DFT results

We ran r2SCAN+rVV10 on Pb3SnO (space group Pm-3m) and found that its volume of the conventional unit cell (Z = 1) is 126.2 Å³ and its volume per atom is 25.24 Å³.
We ran r²SCAN on tetragonal Ti4PdAu (space group P4/mmm) and found that its volume of the conventional unit cell (6 atoms) is 98.88 Å³.
We ran PET-OMat-S (machine-learned potential) on RuCo2 (space group Fm-3m) and found that its volume of the conventional unit cell (Z = 4) is 171.5 Å³.
We ran PET-MAD-S 1.6 (machine-learned potential) on monoclinic Pb3Ge5 (space group Cm) and found that its volume of the conventional unit cell (Z = 2) is 477.1 Å³.
We ran PET-OMAD-S (machine-learned potential) on ZrSi2 (space group Fddd) and found that its volume of the conventional unit cell (Z = 8) is 389.8 Å³.
When half-Heusler TiPtGe (space group F-43m) is calculated with rSCAN, the volume of the conventional unit cell is 210.0 Å³ and the number of atoms in the cell is 12.
We ran r²SCAN on orthorhombic Al3NbO7 (space group Cmcm) and found that its volume of the conventional unit cell (44 atoms) is 545.7 Å³.
When tetragonal NiBF5 (space group P4/n) is calculated with PBE+U, the volume of the conventional unit cell is 160.4 Å³ and the number of formula units Z is 2.
We ran GGA-PBEsol on trigonal Sr3Hf2TaO9 (space group P-3m1) and found that its volume of the conventional unit cell is 202.3 Å³ and its number of formula units Z is 1.
When tetragonal Ba2Ta7O8S2 (space group I4/mmm) is calculated with r²SCAN, the volume of the conventional unit cell (Z = 2) is 579.1 Å³.
We ran r²SCAN on tetragonal CaRhN (space group P4_2/mmc) and found that its volume of the conventional unit cell (6 atoms) is 96.24 Å³.
We ran rVV10 on hexagonal WB4 (space group P6_3/mmc) and found that its volume of the conventional unit cell is 84.10 Å³ and its number of atoms in the cell is 10.